Crystal, Space group, Case, Theory, Remark, Result, observed
FeSbS, #14, -, r²SCAN+rVV10, -, density 7.13 g/cm³; energy above competing phases 59 meV/atom; cohesive energy 3.89 eV/atom, "density 6.987 g/cm³ (gudmundite, X-ray)"
SnMnCu₂TeSe₃, #8, -, r²SCAN+rVV10, -, mean Bader charge (Cu) 0.37 e; mean Bader charge (Mn) 1.06 e; mean Bader charge (Sn) 1.09 e; mean Bader charge (Te) -0.51 e; mean Bader charge (Se) -0.79 e, -
MnLa₂Si₂, #12, -, r2SCAN, "metallic, and in good metals electrons carry most of the heat", bulk over shear modulus 1.46; longitudinal sound speed 4.79 km/s; transverse sound speed 2.86 km/s; mean sound speed 3.17 km/s; Debye temperature 328 K; minimum lattice thermal conductivity 0.71 W/(m K), -
CdCa₉O₁₀, #12, interstitial O, r²SCAN with HSE06 band edges, -, zero phonon line (hole capture at charge -2) 3.11 eV; relaxation energy (hole capture at charge -2) 1.36 eV; emission peak if radiative (hole capture at charge -2) 1.75 eV; emission width at 300 K (hole capture at charge -2) 0.68 eV, -
Sn₃CoSc₃, #12, -, r2SCAN, -, states at Fermi level with spin-orbit coupling 0.63 per eV per atom, -
RuNb₂B₂, #127, -, r2SCAN, -, formation energy -0.68 eV per atom, -
Al₂Pd₂La (201) surface, #129, -, r²SCAN+rVV10, -, surface energy 1.51 J/m², -
HfPdIn, Cmcm, -, r2SCAN, -, resistivity at 300 K 41.0 μΩ cm, -
TaNbPt2Au8, C2/m, -, PET-OMat-S (machine-learned potential), -, lowest optical phonon at the zone centre (negative if imaginary) 20.29 cm⁻¹, -
CuAg, #166, -, r2SCAN, -, density 9.791 g/cm³; mean distance to the nearest neighbour 2.712 Å; lattice constant a 2.768 Å; lattice constant c 13.15 Å; mean distance from the Ag site to its 12 nearest neighbours 2.740 Å, CuAg (amorphous): density 9.75 g/cm³ (metallic glass)
InLuO₃ on GaN, -, -, r2SCAN, a learned potential made the glass, insulator density 8.138 g/cm³; insulator's optical permittivity 4.011, -
C2H4N12, P21/c, -, HSE06, -, computed band gap 3.15 eV, -